* InAs2AlN4 (P3m1, no. 156): PET-OMAD-S (machine-learned potential) volume of the unit cell 108.1 Å³, number of atoms in the cell 8, volume per atom 13.51 Å³
* rock-salt hafnium nitride: rSCAN unit cell volume (Z = 4) 91.56 Å³, volume per atom 11.44 Å³
* Sr2ScNbO6 (P4/mmm, no. 123): SevenNet-l3i5 (machine-learned potential) conventional cell volume 137.9 Å³, number of atoms in the cell 10
* TiAlCl6 (R-3, no. 148): PBEsol cell volume V (hexagonal axes) 499.8 Å³, number of formula units Z 3
* Cd3ZnSe4 (R3m, no. 160): Stillinger-Weber (force field) cell volume V (hexagonal axes) 631.8 Å³, number of formula units Z 3
* In4BN4As (R3m, no. 160): rev-vdW-DF2 unit cell volume (hexagonal axes, Z = 3) 483.5 Å³
* Ti3Mo5 (P4/mmm, no. 123): PBEsol unit-cell volume 122.3 Å³, number of atoms in the cell 8, volume per atom 15.29 Å³
* BaSrSb4O12 (P2/m, no. 10): MACE-MPA-0 (machine-learned potential) unit cell volume (18 atoms) 283.2 Å³
* Ba2HfZrO6 (P4/mmm, no. 123): SevenNet-0 (machine-learned potential) volume of the unit cell 151.2 Å³, number of atoms in the cell 10, volume per atom 15.12 Å³
* GaSb2Se (C2/m, no. 12): r2SCAN conventional cell volume 524.0 Å³, number of atoms in the cell 16
* Rh2Al2Bi (I4/mmm, no. 139): r²SCAN+rVV10 unit cell volume (Z = 4) 334.0 Å³
* TaMo3N4 (P-3m1, no. 164): PET-OMat-S (machine-learned potential) unit cell volume (Z = 1) 82.34 Å³